## In2Ag2Te3S [C2], hole carriers
r²SCAN + SOC results
remark: The undoped crystal's own electrons and holes change the coefficient by 10 μV/K or more up to 10¹⁸ per cm³ at 600 K and up to 10¹⁹ at 900 K, and the second set's often at heavier doping and lower temperature too. Those values, of which some even have their sign reversed, hang on the gap, and on giving electrons and holes the same relaxation time. r2SCAN usually makes a gap too narrow. HSE06 gives these bands a gap of 0.94 eV
Seebeck coefficient at 300 K (doping 1e+18 per cm³): 415 μV/K
Seebeck coefficient at 300 K (doping 1e+19 per cm³): 237 μV/K
Seebeck coefficient at 300 K (doping 1e+20 per cm³): 117 μV/K
Seebeck coefficient at 300 K (doping 1e+21 per cm³): 41 μV/K

## FeTiTe [F-43m], electrons
r²SCAN + SOC results
remark: The undoped crystal's own electrons and holes change the coefficient by 10 μV/K or more up to 10¹⁸ per cm³ at 900 K, and the second set's often at heavier doping and lower temperature too. Those values hang on the gap, and on giving electrons and holes the same relaxation time. r2SCAN usually makes a gap too narrow
Seebeck coefficient at 300 K (doping 1e+18 per cm³): -547 μV/K
Seebeck coefficient at 300 K (doping 1e+19 per cm³): -350 μV/K
Seebeck coefficient at 300 K (doping 1e+20 per cm³): -167 μV/K
Seebeck coefficient at 300 K (doping 1e+21 per cm³): -56 μV/K

## MgCaBaTe3 [Cmcm], mobile electrons
HSE06 + SOC results
Seebeck coefficient at 300 K (doping 1e+18 per cm³): -388 μV/K
Seebeck coefficient at 300 K (doping 1e+19 per cm³): -199 μV/K
Seebeck coefficient at 300 K (doping 1e+20 per cm³): -62 μV/K

## α-quartz GeO2 [P3121], hole carriers
HSE06 + SOC results
remark: The holes are so heavy that they may hop rather than move in bands, which the calculation assumes
Seebeck coefficient at 300 K (doping 1e+18 per cm³): 838 μV/K
Seebeck coefficient at 300 K (doping 1e+19 per cm³): 639 μV/K
Seebeck coefficient at 300 K (doping 1e+20 per cm³): 441 μV/K
Seebeck coefficient at 300 K (doping 1e+21 per cm³): 241 μV/K

## CuLaBaSeS2 [Cmcm], mobile electrons
r²SCAN + SOC results
Seebeck coefficient at 300 K (doping 1e+18 per cm³): -460 μV/K
Seebeck coefficient at 300 K (doping 1e+19 per cm³): -265 μV/K
Seebeck coefficient at 300 K (doping 1e+20 per cm³): -100 μV/K
Seebeck coefficient at 300 K (doping 1e+21 per cm³): -23 μV/K

## As2Te2Se [R-3m], mobile electrons
r²SCAN + SOC results
remark: The undoped crystal's own electrons and holes change the coefficient by 10 μV/K or more up to 10¹⁸ per cm³ at 600 K and up to 10¹⁹ at 900 K, and the second set's often at heavier doping and lower temperature too. Those values hang on the gap, and on giving electrons and holes the same relaxation time. r2SCAN usually makes a gap too narrow. HSE06 gives these bands a gap of 0.61 eV
Seebeck coefficient at 300 K (doping 1e+18 per cm³): -265 μV/K
Seebeck coefficient at 300 K (doping 1e+19 per cm³): -142 μV/K
Seebeck coefficient at 300 K (doping 1e+20 per cm³): -85 μV/K
Seebeck coefficient at 300 K (doping 1e+21 per cm³): -53 μV/K

## rock-salt HoP, mobile electrons
r²SCAN + SOC results
remark: The undoped crystal's own electrons and holes change the coefficient by 10 μV/K or more up to 10²⁰ per cm³ at 300 K, up to 10²⁰ at 600 K and up to 10²¹ at 900 K, and the second set's often at heavier doping and lower temperature too. Those values hang on the overlap, and on giving electrons and holes the same relaxation time. r2SCAN can close a real gap. In the DFT code and without spin-orbit coupling, HSE06 gives these bands no gap
Seebeck coefficient at 300 K (doping 1e+18 per cm³): -5 μV/K
Seebeck coefficient at 300 K (doping 1e+19 per cm³): -5 μV/K
Seebeck coefficient at 300 K (doping 1e+20 per cm³): -6 μV/K
Seebeck coefficient at 300 K (doping 1e+21 per cm³): -13 μV/K

## ZnMg2O3 [Cmc21], mobile electrons
r²SCAN + SOC results
Seebeck coefficient at 300 K (doping 1e+18 per cm³): -354 μV/K
Seebeck coefficient at 300 K (doping 1e+19 per cm³): -169 μV/K
Seebeck coefficient at 300 K (doping 1e+20 per cm³): -48 μV/K

## GaCuS2 [Pmn21], mobile electrons
r²SCAN + SOC results
remark: The undoped crystal's own electrons and holes change the coefficient by 10 μV/K or more up to 10¹⁸ per cm³ at 300 K, up to 10¹⁹ at 600 K and up to 10¹⁹ at 900 K, and the second set's often at heavier doping and lower temperature too. Those values hang on the gap, and on giving electrons and holes the same relaxation time. r2SCAN can close a real gap. HSE06 gives these bands a gap of 0.73 eV
Seebeck coefficient at 300 K (doping 1e+18 per cm³): -54 μV/K
Seebeck coefficient at 300 K (doping 1e+19 per cm³): -79 μV/K
Seebeck coefficient at 300 K (doping 1e+20 per cm³): -31 μV/K

## Li2Sb [P-62c], electrons
HSE06 + SOC results
Seebeck coefficient at 300 K (doping 1e+18 per cm³): 8 μV/K
Seebeck coefficient at 300 K (doping 1e+19 per cm³): 8 μV/K
Seebeck coefficient at 300 K (doping 1e+20 per cm³): 11 μV/K
Seebeck coefficient at 300 K (doping 1e+21 per cm³): 19 μV/K

## KNO2 [Cm], hole carriers
HSE06 + SOC results
Seebeck coefficient at 300 K (doping 1e+18 per cm³): 724 μV/K
Seebeck coefficient at 300 K (doping 1e+19 per cm³): 526 μV/K
Seebeck coefficient at 300 K (doping 1e+20 per cm³): 329 μV/K
Seebeck coefficient at 300 K (doping 1e+21 per cm³): 147 μV/K

## C10H6CaN4O4 [I41/amd], hole carriers
r²SCAN + SOC results
remark: The holes are so heavy that they may hop rather than move in bands, which the calculation assumes
Seebeck coefficient at 300 K (doping 1e+18 per cm³): 761 μV/K
Seebeck coefficient at 300 K (doping 1e+19 per cm³): 563 μV/K
Seebeck coefficient at 300 K (doping 1e+20 per cm³): 364 μV/K
Seebeck coefficient at 300 K (doping 1e+21 per cm³): 160 μV/K

## C14H24Ag2F4O4S4 [P-1], mobile electrons
r²SCAN + SOC results
remark: The electrons are so heavy that they may hop rather than move in bands, which the calculation assumes
Seebeck coefficient at 300 K (doping 1e+18 per cm³): -690 μV/K
Seebeck coefficient at 300 K (doping 1e+19 per cm³): -491 μV/K
Seebeck coefficient at 300 K (doping 1e+20 per cm³): -293 μV/K
Seebeck coefficient at 300 K (doping 1e+21 per cm³): -89 μV/K

## SnGeO4 [Cmmm], electrons
HSE06 + SOC results
Seebeck coefficient at 300 K (doping 1e+18 per cm³): -310 μV/K
Seebeck coefficient at 300 K (doping 1e+19 per cm³): -134 μV/K
Seebeck coefficient at 300 K (doping 1e+20 per cm³): -35 μV/K

## YP3O9 [Cc], mobile electrons
r²SCAN + SOC results
Seebeck coefficient at 300 K (doping 1e+18 per cm³): -418 μV/K
Seebeck coefficient at 300 K (doping 1e+19 per cm³): -227 μV/K
Seebeck coefficient at 300 K (doping 1e+20 per cm³): -76 μV/K

## AlInZnSe4 [I-4], hole carriers
r²SCAN + SOC results
Seebeck coefficient at 300 K (doping 1e+18 per cm³): 493 μV/K
Seebeck coefficient at 300 K (doping 1e+19 per cm³): 307 μV/K
Seebeck coefficient at 300 K (doping 1e+20 per cm³): 166 μV/K
Seebeck coefficient at 300 K (doping 1e+21 per cm³): 72 μV/K

## Bi2Ge3S6 [C2/m], mobile electrons
r²SCAN + SOC results
remark: The undoped crystal's own electrons and holes change the coefficient by 10 μV/K or more up to 10¹⁸ per cm³ at 300 K, up to 10¹⁹ at 600 K and up to 10²⁰ at 900 K, and the second set's often at heavier doping and lower temperature too. Those values hang on the gap, and on giving electrons and holes the same relaxation time. r2SCAN usually makes a gap too narrow. HSE06 gives these bands a gap of 0.38 eV
Seebeck coefficient at 300 K (doping 1e+18 per cm³): -273 μV/K
Seebeck coefficient at 300 K (doping 1e+19 per cm³): -157 μV/K
Seebeck coefficient at 300 K (doping 1e+20 per cm³): -42 μV/K
Seebeck coefficient at 300 K (doping 1e+21 per cm³): -28 μV/K

## hexagonal BiNa3 [P63/mmc], hole carriers
r²SCAN + SOC results
remark: The undoped crystal's own electrons and holes change the coefficient by 10 μV/K or more up to 10¹⁹ per cm³ at 300 K, up to 10²⁰ at 600 K and up to 10²⁰ at 900 K, and the second set's often at heavier doping and lower temperature too. Those values, of which some even have their sign reversed, hang on the gap, and on giving electrons and holes the same relaxation time. r2SCAN can close a real gap
Seebeck coefficient at 300 K (doping 1e+18 per cm³): -6 μV/K
Seebeck coefficient at 300 K (doping 1e+19 per cm³): 148 μV/K
Seebeck coefficient at 300 K (doping 1e+20 per cm³): 96 μV/K
Seebeck coefficient at 300 K (doping 1e+21 per cm³): 43 μV/K

## SrZn2WN4 [I-42m], electrons
r²SCAN + SOC results
Seebeck coefficient at 300 K (doping 1e+18 per cm³): -464 μV/K
Seebeck coefficient at 300 K (doping 1e+19 per cm³): -270 μV/K
Seebeck coefficient at 300 K (doping 1e+20 per cm³): -107 μV/K
Seebeck coefficient at 300 K (doping 1e+21 per cm³): -43 μV/K

## Sr4Sn4O11 [P1], electrons
HSE06 + SOC results
Seebeck coefficient at 300 K (doping 1e+18 per cm³): -521 μV/K
Seebeck coefficient at 300 K (doping 1e+19 per cm³): -328 μV/K
Seebeck coefficient at 300 K (doping 1e+20 per cm³): -161 μV/K
Seebeck coefficient at 300 K (doping 1e+21 per cm³): -68 μV/K

## Hg3Cs2S4 [Ibam], mobile electrons
r²SCAN + SOC results
Seebeck coefficient at 300 K (doping 1e+18 per cm³): -351 μV/K
Seebeck coefficient at 300 K (doping 1e+19 per cm³): -167 μV/K
Seebeck coefficient at 300 K (doping 1e+20 per cm³): -48 μV/K

## SrO2 [C2/c], hole carriers
r²SCAN + SOC results
Seebeck coefficient at 300 K (doping 1e+18 per cm³): 796 μV/K
Seebeck coefficient at 300 K (doping 1e+19 per cm³): 598 μV/K
Seebeck coefficient at 300 K (doping 1e+20 per cm³): 401 μV/K
Seebeck coefficient at 300 K (doping 1e+21 per cm³): 212 μV/K

## Ca3SiO5 [P63mc], hole carriers
HSE06 + SOC results
Seebeck coefficient at 300 K (doping 1e+18 per cm³): 701 μV/K
Seebeck coefficient at 300 K (doping 1e+19 per cm³): 502 μV/K
Seebeck coefficient at 300 K (doping 1e+20 per cm³): 302 μV/K
Seebeck coefficient at 300 K (doping 1e+21 per cm³): 88 μV/K

## Ga2SrBa2As4 [C2/m], hole carriers
r²SCAN + SOC results
remark: The undoped crystal's own electrons and holes change the coefficient by 10 μV/K or more up to 10¹⁹ per cm³ at 300 K, up to 10²⁰ at 600 K and up to 10²⁰ at 900 K, and the second set's often at heavier doping and lower temperature too. Those values, of which some even have their sign reversed, hang on the gap, and on giving electrons and holes the same relaxation time. r2SCAN usually makes a gap too narrow. HSE06 gives these bands a gap of 0.44 eV
Seebeck coefficient at 300 K (doping 1e+18 per cm³): 68 μV/K
Seebeck coefficient at 300 K (doping 1e+19 per cm³): 297 μV/K
Seebeck coefficient at 300 K (doping 1e+20 per cm³): 139 μV/K
Seebeck coefficient at 300 K (doping 1e+21 per cm³): 41 μV/K

## RbAsF6 [R-3], mobile electrons
r²SCAN + SOC results
Seebeck coefficient at 300 K (doping 1e+18 per cm³): -477 μV/K
Seebeck coefficient at 300 K (doping 1e+19 per cm³): -282 μV/K
Seebeck coefficient at 300 K (doping 1e+20 per cm³): -112 μV/K
Seebeck coefficient at 300 K (doping 1e+21 per cm³): -28 μV/K

## VBiSr2O6 [Cmc21], hole carriers
HSE06 + SOC results
Seebeck coefficient at 300 K (doping 1e+18 per cm³): 706 μV/K
Seebeck coefficient at 300 K (doping 1e+19 per cm³): 508 μV/K
Seebeck coefficient at 300 K (doping 1e+20 per cm³): 309 μV/K
Seebeck coefficient at 300 K (doping 1e+21 per cm³): 107 μV/K

## ZnO [P3m1], hole carriers
r²SCAN + SOC results
remark: The undoped crystal's own electrons and holes change the coefficient by 10 μV/K or more up to 10¹⁸ per cm³ at 900 K, and the second set's often at heavier doping and lower temperature too. Those values hang on the gap, and on giving electrons and holes the same relaxation time. r2SCAN usually makes a gap too narrow. HSE06 gives these bands a gap of 2.44 eV
Seebeck coefficient at 300 K (doping 1e+18 per cm³): 634 μV/K
Seebeck coefficient at 300 K (doping 1e+19 per cm³): 437 μV/K
Seebeck coefficient at 300 K (doping 1e+20 per cm³): 251 μV/K
Seebeck coefficient at 300 K (doping 1e+21 per cm³): 103 μV/K

## Sn2SiS4 [P21/c], hole carriers
HSE06 + SOC results
Seebeck coefficient at 300 K (doping 1e+18 per cm³): 583 μV/K
Seebeck coefficient at 300 K (doping 1e+19 per cm³): 387 μV/K
Seebeck coefficient at 300 K (doping 1e+20 per cm³): 210 μV/K
Seebeck coefficient at 300 K (doping 1e+21 per cm³): 77 μV/K

## MgSeO3·2H2O [P21/c], mobile electrons
HSE06 + SOC results
Seebeck coefficient at 300 K (doping 1e+18 per cm³): -599 μV/K
Seebeck coefficient at 300 K (doping 1e+19 per cm³): -402 μV/K
Seebeck coefficient at 300 K (doping 1e+20 per cm³): -213 μV/K
Seebeck coefficient at 300 K (doping 1e+21 per cm³): -73 μV/K

## Mo2CuBiO8 [P1], hole carriers
HSE06 + SOC results
Seebeck coefficient at 300 K (doping 1e+18 per cm³): 707 μV/K
Seebeck coefficient at 300 K (doping 1e+19 per cm³): 509 μV/K
Seebeck coefficient at 300 K (doping 1e+20 per cm³): 311 μV/K
Seebeck coefficient at 300 K (doping 1e+21 per cm³): 116 μV/K

## SnGa2MgN4 [I-42m], hole carriers
HSE06 + SOC results
Seebeck coefficient at 300 K (doping 1e+18 per cm³): 634 μV/K
Seebeck coefficient at 300 K (doping 1e+19 per cm³): 436 μV/K
Seebeck coefficient at 300 K (doping 1e+20 per cm³): 248 μV/K
Seebeck coefficient at 300 K (doping 1e+21 per cm³): 95 μV/K

## Cu2CdGeS4 [I-42m], holes
HSE06 + SOC results
Seebeck coefficient at 300 K (doping 1e+18 per cm³): 595 μV/K
Seebeck coefficient at 300 K (doping 1e+19 per cm³): 399 μV/K
Seebeck coefficient at 300 K (doping 1e+20 per cm³): 212 μV/K
Seebeck coefficient at 300 K (doping 1e+21 per cm³): 66 μV/K